DFT (r2SCAN) gives a dilute Sr solute in Ta4NbC4 (I4/m) an enthalpy of solution of Sr of 3.47 eV, a dissolution energy of strontium at saturation of 3.47 eV and a ΔV per Sr atom of 12.0 Å3.